When orthorhombic TiCoP (space group Pnma) is calculated with r2SCAN meta-GGA, the molar heat capacity at constant volume at 50 K is 4.8 J/(mol K), the molar heat capacity at constant volume at 100 K is 24.9 J/(mol K), the molar heat capacity at constant volume at 200 K is 52.8 J/(mol K), the molar heat capacity at constant volume at 298 K is 63.3 J/(mol K), the molar heat capacity at constant volume at 600 K is 71.7 J/(mol K) and the molar heat capacity at constant volume at 1000 K is 73.8 J/(mol K).
We ran r2SCAN meta-GGA on tetragonal VPt8 (space group I4/mmm) and found that its molar heat capacity at constant volume at 50 K is 88.2 J/(mol K), its molar heat capacity at constant volume at 100 K is 168.3 J/(mol K), its molar heat capacity at constant volume at 200 K is 207.9 J/(mol K), its molar heat capacity at constant volume at 298 K is 216.9 J/(mol K), its molar heat capacity at constant volume at 600 K is 222.3 J/(mol K) and its molar heat capacity at constant volume at 1000 K is 224.1 J/(mol K).
When rhombohedral ScWF6 (space group R-3) is calculated with r2SCAN+U, the molar heat capacity at constant volume at 50 K is 38.4 J/(mol K), the molar heat capacity at constant volume at 100 K is 88.0 J/(mol K), the molar heat capacity at constant volume at 200 K is 143.2 J/(mol K), the molar heat capacity at constant volume at 298 K is 167.2 J/(mol K), the molar heat capacity at constant volume at 600 K is 190.4 J/(mol K) and the molar heat capacity at constant volume at 1000 K is 196.0 J/(mol K).
We ran r2SCAN+rVV10 on trigonal ordered CdTe0.5Se0.5 (space group P3m1) and found that its molar heat capacity at constant volume at 50 K is 24.6 J/(mol K), its molar heat capacity at constant volume at 100 K is 39.4 J/(mol K), its molar heat capacity at constant volume at 200 K is 46.8 J/(mol K), its molar heat capacity at constant volume at 298 K is 48.4 J/(mol K), its molar heat capacity at constant volume at 600 K is 49.6 J/(mol K) and its molar heat capacity at constant volume at 1000 K is 49.8 J/(mol K).
We ran r2SCAN+U on monoclinic Sr3ZnCoO6 (space group C2/c) and found that its molar heat capacity at constant volume at 50 K is 36 J/(mol K), its molar heat capacity at constant volume at 100 K is 103 J/(mol K), its molar heat capacity at constant volume at 200 K is 187 J/(mol K), its molar heat capacity at constant volume at 298 K is 226 J/(mol K), its molar heat capacity at constant volume at 600 K is 261 J/(mol K) and its molar heat capacity at constant volume at 1000 K is 270 J/(mol K).
When FePO4 (space group Pna21) is calculated with r2SCAN+U, the molar heat capacity at constant volume at 50 K is 22.8 J/(mol K), the molar heat capacity at constant volume at 100 K is 43.8 J/(mol K), the molar heat capacity at constant volume at 200 K is 76.2 J/(mol K), the molar heat capacity at constant volume at 298 K is 97.8 J/(mol K), the molar heat capacity at constant volume at 600 K is 129.0 J/(mol K) and the molar heat capacity at constant volume at 1000 K is 141.0 J/(mol K).
When rock-salt LaAs (space group Fm-3m) is calculated with r2SCAN+rVV10, the molar heat capacity at constant volume at 50 K is 20.0 J/(mol K), the molar heat capacity at constant volume at 100 K is 38.2 J/(mol K), the molar heat capacity at constant volume at 200 K is 46.6 J/(mol K), the molar heat capacity at constant volume at 298 K is 48.4 J/(mol K), the molar heat capacity at constant volume at 600 K is 49.4 J/(mol K) and the molar heat capacity at constant volume at 1000 K is 49.8 J/(mol K).
We ran r2SCAN meta-GGA on triclinic Ba2UO2(PO4)2 (space group P-1) and found that its molar heat capacity at constant volume at 50 K is 70 J/(mol K), its molar heat capacity at constant volume at 100 K is 141 J/(mol K), its molar heat capacity at constant volume at 200 K is 219 J/(mol K), its molar heat capacity at constant volume at 298 K is 266 J/(mol K), its molar heat capacity at constant volume at 600 K is 332 J/(mol K) and its molar heat capacity at constant volume at 1000 K is 357 J/(mol K).
When tetragonal RbNbO3 (space group P4mm) is calculated with r2SCAN meta-GGA, the molar heat capacity at constant volume at 50 K is 25.5 J/(mol K), the molar heat capacity at constant volume at 100 K is 52.5 J/(mol K), the molar heat capacity at constant volume at 200 K is 84.0 J/(mol K), the molar heat capacity at constant volume at 298 K is 100.0 J/(mol K), the molar heat capacity at constant volume at 600 K is 116.5 J/(mol K) and the molar heat capacity at constant volume at 1000 K is 121.5 J/(mol K).
We ran r2SCAN+U on orthorhombic BaNiF4 (space group Cmc2_1) and found that its molar heat capacity at constant volume at 50 K is 30.6 J/(mol K), its molar heat capacity at constant volume at 100 K is 72.6 J/(mol K), its molar heat capacity at constant volume at 200 K is 116.4 J/(mol K), its molar heat capacity at constant volume at 298 K is 132.0 J/(mol K), its molar heat capacity at constant volume at 600 K is 144.6 J/(mol K) and its molar heat capacity at constant volume at 1000 K is 147.6 J/(mol K).
We ran r2SCAN+U on rhombohedral MnAl2TiO6 (space group R3) and found that its molar heat capacity at constant volume at 50 K is 10 J/(mol K), its molar heat capacity at constant volume at 100 K is 48 J/(mol K), its molar heat capacity at constant volume at 200 K is 128 J/(mol K), its molar heat capacity at constant volume at 298 K is 176 J/(mol K), its molar heat capacity at constant volume at 600 K is 227 J/(mol K) and its molar heat capacity at constant volume at 1000 K is 241 J/(mol K).
When rhombohedral Sc2CuAl3 (space group R-3m) is calculated with r2SCAN meta-GGA, the molar heat capacity at constant volume at 50 K is 22.2 J/(mol K), the molar heat capacity at constant volume at 100 K is 73.2 J/(mol K), the molar heat capacity at constant volume at 200 K is 120.6 J/(mol K), the molar heat capacity at constant volume at 298 K is 135.0 J/(mol K), the molar heat capacity at constant volume at 600 K is 145.8 J/(mol K) and the molar heat capacity at constant volume at 1000 K is 148.2 J/(mol K).
When orthorhombic Cr2ZrO8 (space group Pmn2_1) is calculated with r2SCAN meta-GGA, the molar heat capacity at constant volume at 50 K is 50 J/(mol K), the molar heat capacity at constant volume at 100 K is 98 J/(mol K), the molar heat capacity at constant volume at 200 K is 163 J/(mol K), the molar heat capacity at constant volume at 298 K is 198 J/(mol K), the molar heat capacity at constant volume at 600 K is 245 J/(mol K) and the molar heat capacity at constant volume at 1000 K is 263 J/(mol K).
In the lab, Sm2O3 (C2/m) shows a heat capacity of 27.37 cal/(mol K) (monoclinic, 298 K). When monoclinic Sm2O3 (space group C2/m) is calculated with r2SCAN meta-GGA, the molar heat capacity at constant volume at 50 K is 22.0 J/(mol K), the molar heat capacity at constant volume at 100 K is 50.0 J/(mol K), the molar heat capacity at constant volume at 200 K is 87.0 J/(mol K), the molar heat capacity at constant volume at 298 K is 103.5 J/(mol K), the molar heat capacity at constant volume at 600 K is 118.5 J/(mol K) and the molar heat capacity at constant volume at 1000 K is 122.5 J/(mol K).
We ran r2SCAN meta-GGA on orthorhombic BiIn2SbO8 (space group Cmmm) and found that its molar heat capacity at constant volume at 50 K is 37 J/(mol K), its molar heat capacity at constant volume at 100 K is 100 J/(mol K), its molar heat capacity at constant volume at 200 K is 182 J/(mol K), its molar heat capacity at constant volume at 298 K is 229 J/(mol K), its molar heat capacity at constant volume at 600 K is 277 J/(mol K) and its molar heat capacity at constant volume at 1000 K is 292 J/(mol K).
In experiments on Pt (Fm-3m), the heat capacity is 26.1 J/(mol K) (at STP). When Pt is calculated with r2SCAN meta-GGA, the molar heat capacity at constant volume at 50 K is 11.2 J/(mol K), the molar heat capacity at constant volume at 100 K is 19.6 J/(mol K), the molar heat capacity at constant volume at 200 K is 23.4 J/(mol K), the molar heat capacity at constant volume at 298 K is 24.2 J/(mol K), the molar heat capacity at constant volume at 600 K is 24.8 J/(mol K) and the molar heat capacity at constant volume at 1000 K is 24.9 J/(mol K).
When cubic Ba2AlSbO6 (space group Fm-3m) is calculated with r2SCAN meta-GGA, the molar heat capacity at constant volume at 50 K is 26 J/(mol K), the molar heat capacity at constant volume at 100 K is 81 J/(mol K), the molar heat capacity at constant volume at 200 K is 161 J/(mol K), the molar heat capacity at constant volume at 298 K is 199 J/(mol K), the molar heat capacity at constant volume at 600 K is 234 J/(mol K) and the molar heat capacity at constant volume at 1000 K is 244 J/(mol K).
When orthorhombic Ni4Nb2O9 (space group Pbcn) is calculated with r2SCAN+U, the molar heat capacity at constant volume at 50 K is 30 J/(mol K), the molar heat capacity at constant volume at 100 K is 106 J/(mol K), the molar heat capacity at constant volume at 200 K is 226 J/(mol K), the molar heat capacity at constant volume at 298 K is 286 J/(mol K), the molar heat capacity at constant volume at 600 K is 346 J/(mol K) and the molar heat capacity at constant volume at 1000 K is 364 J/(mol K).
We ran r2SCAN+U on Mg2InWO6 (space group P1) and found that its molar heat capacity at constant volume at 50 K is 21 J/(mol K), its molar heat capacity at constant volume at 100 K is 67 J/(mol K), its molar heat capacity at constant volume at 200 K is 146 J/(mol K), its molar heat capacity at constant volume at 298 K is 189 J/(mol K), its molar heat capacity at constant volume at 600 K is 231 J/(mol K) and its molar heat capacity at constant volume at 1000 K is 242 J/(mol K).
We ran r2SCAN+rVV10 on defect chalcopyrite HgIn2Te4 (space group I-4) and found that its molar heat capacity at constant volume at 50 K is 95.9 J/(mol K), its molar heat capacity at constant volume at 100 K is 143.5 J/(mol K), its molar heat capacity at constant volume at 200 K is 165.2 J/(mol K), its molar heat capacity at constant volume at 298 K is 170.1 J/(mol K), its molar heat capacity at constant volume at 600 K is 173.6 J/(mol K) and its molar heat capacity at constant volume at 1000 K is 174.3 J/(mol K).
We ran r2SCAN meta-GGA on orthorhombic IrPSe (space group Pca2_1) and found that its molar heat capacity at constant volume at 50 K is 10.2 J/(mol K), its molar heat capacity at constant volume at 100 K is 32.1 J/(mol K), its molar heat capacity at constant volume at 200 K is 56.1 J/(mol K), its molar heat capacity at constant volume at 298 K is 65.1 J/(mol K), its molar heat capacity at constant volume at 600 K is 72.3 J/(mol K) and its molar heat capacity at constant volume at 1000 K is 73.8 J/(mol K).
When orthorhombic BiCuS2 (space group Pnma) is calculated with r2SCAN+rVV10, the molar heat capacity at constant volume at 50 K is 35.6 J/(mol K), the molar heat capacity at constant volume at 100 K is 62.8 J/(mol K), the molar heat capacity at constant volume at 200 K is 86.0 J/(mol K), the molar heat capacity at constant volume at 298 K is 93.2 J/(mol K), the molar heat capacity at constant volume at 600 K is 98.0 J/(mol K) and the molar heat capacity at constant volume at 1000 K is 99.2 J/(mol K).
We ran r2SCAN+rVV10 on orthorhombic SrHgGeSe4 (space group Ama2) and found that its molar heat capacity at constant volume at 50 K is 79.1 J/(mol K), its molar heat capacity at constant volume at 100 K is 128.8 J/(mol K), its molar heat capacity at constant volume at 200 K is 159.6 J/(mol K), its molar heat capacity at constant volume at 298 K is 167.3 J/(mol K), its molar heat capacity at constant volume at 600 K is 172.9 J/(mol K) and its molar heat capacity at constant volume at 1000 K is 173.6 J/(mol K).
We ran r2SCAN meta-GGA on tetragonal U2RhC2 (space group I4/mmm) and found that its molar heat capacity at constant volume at 50 K is 35.5 J/(mol K), its molar heat capacity at constant volume at 100 K is 65.0 J/(mol K), its molar heat capacity at constant volume at 200 K is 94.5 J/(mol K), its molar heat capacity at constant volume at 298 K is 108.0 J/(mol K), its molar heat capacity at constant volume at 600 K is 120.0 J/(mol K) and its molar heat capacity at constant volume at 1000 K is 123.0 J/(mol K).